Calculated properties

| compound | symmetry | functional | result |
|---|---|---|---|
| Ca4InGe4 | C2/c | r2SCAN meta-GGA | unit-cell volume (36 atoms) 881.6 Å³; volume per atom 24.49 Å³ |
| Ca2PdCu | P21/m | r2SCAN meta-GGA | unit cell volume 187.9 Å³; number of atoms in the cell 8 |
| Li2ZrTeO6 | R3 | HSE06 hybrid DFT | volume of the unit cell (hexagonal axes, Z = 3) 319.5 Å³ |
| ZrC (zirconium carbide) | R3̄m | PET-OMAD-S (machine-learned potential) | cell volume (hexagonal axes, Z = 6) 199.0 Å³ |
| Sr₂SbNO₃ | Cmcm | MACE-MPA-0 (machine-learned potential) | cell volume V 427.6 Å³; number of atoms in the cell 28 |
| SnO₂ (tin oxide) | Fd3̄m | GGA-PBEsol | volume of the conventional unit cell 691.8 Å³; number of formula units Z 8 |
| LaSc2AlO6 | R3 | GGA-PBEsol | unit cell volume (hexagonal axes, 30 atoms) 341.8 Å³ |
| Sn₂ZrHfO₆ (tin zirconium hafnium oxide) | Pmm2 | GGA-PBEsol | unit cell volume 140.8 Å³; number of formula units Z 1; volume per atom 14.08 Å³ |
| Ta₃C₂N | R32 | LAK | unit cell volume (hexagonal axes, Z = 3) 207.4 Å³ |
| cubic Laves phase ScAl₂ | - | GGA-PBEsol | cell volume V 426.9 Å³; number of atoms in the cell 24 |
| Zr-Au-Al-Ga compound Zr₄Au₄AlGa₃ | P4̄3m | PET-OMat-S (machine-learned potential) | unit cell volume (12 atoms) 251.1 Å³ |
| wurtzite SnC | - | GGA-PBEsol | volume of the unit cell 65.17 Å³; number of formula units Z 2 |
| In₆Ga₂SeS₇ | Pm | r2SCAN+rVV10 | cell volume 374.4 Å³; number of atoms in the cell 16 |
| CaEr2Hg6 | P6/mmm | GGA-PBEsol | cell volume V 205.9 Å³; number of atoms in the cell 9 |
| Ba₂IrPd₃Sb₄ (barium iridium palladium antimonide) | P4̄m2 | r2SCAN meta-GGA | unit cell volume 243.0 Å³; number of formula units Z 1; volume per atom 24.30 Å³ |
| GaAl₂P₂Sb | Imm2 | GGA-PBEsol | cell volume (12 atoms) 275.5 Å³ |
| α-GeTe | R3m | PET-OMAD-S (machine-learned potential) | unit-cell volume (hexagonal axes, 6 atoms) 156.5 Å³ |
| Re₂Mo₂SeTe₇ | Pm | r2SCAN+rVV10 | cell volume V (12 atoms) 302.5 Å³ |
| K₈Ni₃H₁₂Br₂ | Pm3̄m | r2SCAN meta-GGA | volume of the unit cell (Z = 1) 483.2 Å³ |
| Heusler Co₂FeSi | - | MACE-MPA-0 (machine-learned potential) | unit cell volume (16 atoms) 177.0 Å³ |
| RbCaHgCl₅ (rubidium calcium mercury chloride) | C2/c | r2SCAN+rVV10 | unit cell volume (Z = 4) 980.2 Å³ |
| SrMoC (strontium molybdenum carbide) | P4/nmm | r2SCAN meta-GGA | cell volume V 156.8 Å³; number of atoms in the cell 6 |
| Al5PSbAs3 | Cm | GGA-PBEsol | cell volume 470.8 Å³; number of atoms in the cell 20; volume per atom 23.54 Å³ |
| Ba₂AlTaO₆ (barium aluminum tantalum oxide) | P4/mmm | GGA-PBEsol | conventional cell volume 127.1 Å³; number of atoms in the cell 10 |
| Au-Zn-Ga compound AuZnGa | F4̄3m | r2SCAN meta-GGA | conventional cell volume (12 atoms) 220.4 Å³ |
| Ru-Pt-Ga compound RuPtGa₂ | Fm3̄m | HSE06 hybrid DFT | volume of the unit cell (Z = 4) 222.8 Å³ |
| NaSmO₂ (sodium samarium oxide) | I4₁/amd | LDA+U | volume of the conventional unit cell (16 atoms) 223.0 Å³ |
| BaAgO₂ (barium silver oxide) | P4/mmm | r2SCAN meta-GGA | cell volume 66.96 Å³; number of atoms in the cell 4 |
| Hf-Ni compound HfNi₃ | Pm3̄m | PET-OMat-S (machine-learned potential) | cell volume V 51.40 Å³; number of atoms in the cell 4; volume per atom 12.85 Å³ |
| Sc4ZrRh | P4/mmm | HSE06 hybrid DFT | unit cell volume 133.3 Å³; number of formula units Z 1 |
| Zr5S2 | C2/c | r2SCAN meta-GGA | unit-cell volume 549.9 Å³; number of formula units Z 4 |
| CsAg3Te3 | C2/m | r2SCAN meta-GGA | unit-cell volume 906.1 Å³; number of formula units Z 4 |